Simulation summary

When HfTi2C (Cmmm) is calculated with r2SCAN meta-GGA, the min. optical phonon freq. at Γ (imag. as negative) is 148.4 cm^-1, the mean coefficient of linear thermal expansion at T = 300 K is 5.665 10⁻⁶/K, the Grüneisen parameter at 300 K is 1.051, the heat capacity at constant pressure (300 K) is 85.12 J/(mol K) and the third-law entropy at 298.15 K is 99.12 J/(mol K). When Nb2MoRu (Fm-3m, cubic) is calculated with r2SCAN meta-GGA, the min. optical phonon freq. at Γ (imag. as negative) is 194.8 cm^-1, the mean coefficient of linear thermal expansion at T = 300 K is 5.316 10⁻⁶/K, the Grüneisen parameter at 300 K is 1.601, the heat capacity at constant pressure (300 K) is 94.64 J/(mol K) and the third-law entropy at 298.15 K is 116.44 J/(mol K). When modified-fluorite RuO2 is calculated with PET-OMAD-S (machine-learned potential), the min. optical phonon freq. at Γ (imag. as negative) is 224.2 cm^-1, the mean coefficient of linear thermal expansion at T = 300 K is 4.935 10⁻⁶/K, the Grüneisen parameter at 300 K is 1.386, the heat capacity at constant pressure (300 K) is 53.37 J/(mol K) and the third-law entropy at 298.15 K is 40.71 J/(mol K). When RuO2 (P42/mnm) is measured, the linear thermal expansion coefficient is 3.6 10⁻⁶/K (polycrystal, 293 K) and the heat capacity is 56.5 J/(mol K) (298 K). When HfPdSi (C2/m) is calculated with DFT (PBEsol), the min. optical phonon freq. at Γ (imag. as negative) is 109.8 cm^-1, the mean coefficient of linear thermal expansion at T = 300 K is 8.298 10⁻⁶/K, the Grüneisen parameter at 300 K is 1.889, the heat capacity at constant pressure (300 K) is 69.90 J/(mol K) and the third-law entropy at 298.15 K is 93.69 J/(mol K). We ran PET-OMAD-S (machine-learned potential) on HfB (Cmcm, orthorhombic) and found that its min. optical phonon freq. at Γ (imag. as negative) is 148.0 cm^-1, its mean coefficient of linear thermal expansion at T = 300 K is 4.979 10⁻⁶/K, its Grüneisen parameter at 300 K is 1.004, its heat capacity at constant pressure (300 K) is 39.80 J/(mol K) and its third-law entropy at 298.15 K is 45.32 J/(mol K). When WRu2Si (P4/mmm, tetragonal) is calculated with PET-OMAD-S (machine-learned potential), the min. optical phonon freq. at Γ (imag. as negative) is 137.3 cm^-1, the mean coefficient of linear thermal expansion at T = 300 K is 6.795 10⁻⁶/K, the Grüneisen parameter at 300 K is 2.080, the heat capacity at constant pressure (300 K) is 92.08 J/(mol K) and the third-law entropy at 298.15 K is 115.68 J/(mol K). We ran r2SCAN meta-GGA on MgNbRuIr (F-43m) and found that its min. optical phonon freq. at Γ (imag. as negative) is 183.9 cm^-1, its mean coefficient of linear thermal expansion at T = 300 K is 6.461 10⁻⁶/K, its Grüneisen parameter at 300 K is 1.736, its heat capacity at constant pressure (300 K) is 91.84 J/(mol K) and its third-law entropy at 298.15 K is 111.92 J/(mol K). We ran DFT (PBEsol) on TaIrSn (F-43m) and found that its min. optical phonon freq. at Γ (imag. as negative) is 160.9 cm^-1, its mean coefficient of linear thermal expansion at T = 300 K is 5.512 10⁻⁶/K, its Grüneisen parameter at 300 K is 1.635, its heat capacity at constant pressure (300 K) is 71.85 J/(mol K), its third-law entropy at 298.15 K is 103.56 J/(mol K) and its orientationally averaged electronic relative permittivity ε_r,∞ is 18.43.